Ni4InSi in Pmc2_1
functional: r2SCAN
absorption cross section per unit volume of a small sphere in water from 400 to 700 nm: 21 μm²/μm³
absorption cross section per unit volume of a small sphere in water from 700 to 1350 nm: 4.7 μm²/μm³

Ge2As2Se5 in P-3m1, substitutional mercury impurity at the arsenic site (Hg_As)
functional: the study of a defect (r2SCAN+rVV10, against HSE06's band edges)
mid-gap defect formation energy in the most favourable chemical-potential limit: -0.71 eV
formation energy of the defect on its preferred site (Fermi level at midgap, most favourable chemical potentials): -0.71 eV

FePd23Sb12Te12 in R3
functional: r2SCAN
D_calc: 8.95 g/cm^3
energy above the convex hull of competing phases: 19 meV atom⁻¹
cohesive energy per atom: 3.64 eV atom⁻¹
N(E_F): 0.48 per eV per atom

Co5Cr3O16 in Cm
functional: r2SCAN+U
magnetic moment per atom: 0.1 μB per atom

LiCu3O2 in P2
functional: r2SCAN
lowest zone-centre optic mode frequency (negative when imaginary): 53.22 cm^-1

CsCoVF6 in P-1
functional: r2SCAN+U
E above hull: 0.0 meV atom⁻¹
D_calc: 4.14 g/cm^3

Ba2CoAuN in P4/mmm, +1% biaxial (001) strain at constant perpendicular cell length
functional: PET-OMat-S (machine-learned potential)
energy relative to the unstrained structure: 1.985 meV atom⁻¹
half-trace of the in-plane stress tensor (compression negative): 1.280 GPa

C5H6O6U in P21/c
functional: r2SCAN+rVV10
E above hull: 128 meV atom⁻¹
cohesive energy per atom: 5.35 eV atom⁻¹
D_calc: 3.53 g/cm^3
ΔE_f with SOC: -1.152 eV atom⁻¹

AgAuBr4 in C2/c
functional: r2SCAN+rVV10
calculated band-gap energy: 0.6 eV

Pt2S3 (platinum sesquisulfide) in R-3m
functional: rev-vdW-DF2
magnetic moment per atom: 0.0 μB per atom

NaTlPuBr6 in P-31c
functional: r2SCAN+rVV10 shifted to the HSE06 gap
refractive index in the long-wavelength limit: 1.99
ε_∞: 3.95
refractive index at a wavelength of 589 nm: 1.94
long-wavelength Δn: 0.048
birefringence Δn at 589 nm: 0.086
absorption threshold for vertical transitions at α = 1 μm⁻¹: 1.48 eV

CoPt2In3 in P-3m1
functional: PET-OMat-S (machine-learned potential)
remark: doubtful: the cell is unstable against strain in DFT
stiffness matrix element C44: 13.36 GPa
ν_H: 0.440
polycrystalline longitudinal sound velocity: 3.236 km/s
polycrystalline shear wave velocity: 1.056 km/s
Debye temperature from elastic constants: 137.4 K

MoMnSb2 in P3m1
functional: r2SCAN+rVV10
average volume per atom: 23 A^3/atom

SrYNi2Si4 in Amm2
functional: r2SCAN
unscreened free-electron (Drude) plasma energy: 4.74 eV
minimum unscreened plasma energy over polarizations: 3.40 eV
energy of the lowest plasmon mode: 15.77 eV
fraction of incident sunlight absorbed by an opaque specimen: 47 %
daylight transmittance of a 10 nm film: 35 %
width of the energy range where the principal components of Re ε differ in sign: 0.00 eV

Ni5AgIn9 in P31m, neutral indium-on-nickel antisite defect (In_Ni) (next to 8 In and 3 Ni), 30-atom supercell, referenced to the pure elements
functional: LDA
remark: doubtful: it includes the strain energy of another functional's geometry
E_form: 1.2 eV

TlZnPuS3 in Cmcm
functional: r2SCAN+rVV10
E above hull: 53 meV atom⁻¹
cohesive energy per atom: 4.11 eV atom⁻¹
D_calc: 6.75 g/cm^3
ΔE_f with SOC: -1.239 eV atom⁻¹

Y6C2PS3 in C2/m
functional: TM
remark: doubtful: it includes the strain energy of another functional's geometry
E_f: -1.6 eV atom⁻¹

NaTa3O8 in Ibam
functional: HSE06
calculated lowest direct bandgap: 4.44 eV

Fe3Co4Al in P4/mmm
functional: r2SCAN
magnetic moment per atom: 1.9 μB per atom

La2AuAs2O in C2/m
functional: HSE06 + SOC
intrinsic Seebeck coefficient along the direction of highest electrical conductivity at 300 K: -339 uV/K
intrinsic Seebeck coefficient along the direction of highest electrical conductivity at 600 K: -177 uV/K
intrinsic Seebeck coefficient along the direction of highest electrical conductivity at 900 K: -111 uV/K
S (undoped, second-best conducting axis, 300 K): 314 uV/K
S (undoped, second-best conducting axis, 600 K): 182 uV/K
S (undoped, second-best conducting axis, 900 K): 147 uV/K

brownmillerite Sr2In2O5 in Ima2, substitutional lithium impurity at the strontium site (Li_Sr), at the chemical potential limit most favorable to the defect
functional: r2SCAN with HSE06 band edges
remark: further charges may be stable
defect formation enthalpy with the Fermi energy at midgap: 1.13 eV

TiTaO4 in Cmmm, (100) surface, ending in O over TiTaO2
functional: r2SCAN
on-site magnetic moment μ of the outermost Ti atoms: 0.19 μB

BaRa2In3Si3H3 in R3
functional: rMS-RPBEl
m_e*: 0.29 m0

RbCeTeCl2 in Cmcm
functional: r2SCAN+rVV10
effective mass of electrons along the crystallographic a axis: 0.39 m0
c-axis electron effective mass: 0.40 m0

YRuRhB2 in I-4m2
functional: r2SCAN
absorptive part ε_2 of the interband dielectric function averaged from 800 to 2500 nm: 34

AgCrHfS4 in P2
functional: r2SCAN
m_e* at 15° from a: 0.90 m0
electron effective mass along the b axis: 1.1 m0
m_e* (15° from c*): 2.2 m0

Fe2WO6 in P42/mnm
functional: HSE06, on the structure from r2SCAN+U
ε_∞: 6.05

FeV2InN in P4/mmm, spins 120° spiral
functional: PBEsol
mean distance to the closest neighbouring atom: 2.124 Å

BaCuSn3 in I4mm
functional: PBEsol
lowest zone-centre optic mode frequency (negative when imaginary): 66.61 cm^-1
phonon-limited basal-plane resistivity at 300 K: 12.30 μΩ-cm
phonon contribution to the c-axis resistivity at 300 K: 75.92 μΩ-cm
electron-phonon interaction constant lambda: 0.306
mean free path of electrons at 300 K: 13.17 nm

Ni2CuAl3 in P2/m
functional: MS1
average volume per atom: 12 A^3/atom

pyrite-type GeN2 in Pa-3, +1.5% biaxial (001) strain at constant perpendicular cell length
functional: RS-DDH
calculated band-gap energy: 3.4 eV

Y4PTe2S in P2/m
functional: r2SCAN+rVV10
λ at the reflectance dip: 420 nm
reflectivity at the dip wavelength: 23 %